DFT results

Task: estimate the PBEsol result for YScZnIn (space group P-43m).
Answer: cell volume V (16 atoms) 348.9 Å³

Task: estimate the WC result for CuAu-I ordered InGaAs2 (space group P-4m2).
Answer: cell volume V 103.9 Å³ and number of formula units Z 1

Q: What does HSE06 give for AgCuHgSnS4 (space group I-4)?
A: The cell volume V is 370.9 Å³ and the number of atoms in the cell is 16.

Q: What does PBE give for ScInN$_{2}$ (scandium indium nitride) (space group P3m1)?
A: The cell volume V is 61.11 Å³ and the number of formula units Z is 1.

Task: estimate the PBE+D2 result for antifluorite Rb$_{2}$S.
Answer: cell volume V (12 atoms) 454.2 Å³

Task: estimate the r2SCAN result for Zr$_{2}$AgCu intermetallic (space group P4mm).
Answer: cell volume V (Z = 1) 74.73 Å³

Q: What does r2SCAN give for Ti$_{15}$Ga$_{5}$Sn$_{4}$ intermetallic (space group Cmcm)?
A: The cell volume V (96 atoms) is 1694 Å³.

Task: estimate the r2SCAN result for LuCoSi (lutetium cobalt silicide) (space group P$\bar{6}$2m).
Answer: cell volume V 146.0 Å³ and number of atoms in the cell 9

Task: estimate the r2SCAN result for FeGa7(BAs4O16)(AsO4)5 (space group C2).
Answer: cell volume V 1452 Å³ and number of formula units Z 2

Q: What does PBEsol give for NaLiCoS$_{2}$ (sodium lithium cobalt sulfide) (space group Cm)?
A: The cell volume V is 165.4 Å³ and the number of atoms in the cell is 10.

Q: What does HSE12s give for Ta$_{3}$MnRh$_{4}$ intermetallic (space group I4/mmm)?
A: The cell volume V (Z = 2) is 244.1 Å³.

Task: estimate the LDA result for Ge$_{3}$Ni$_{3}$PtSi (space group Pm).
Answer: cell volume V 106.9 Å³ and number of formula units Z 1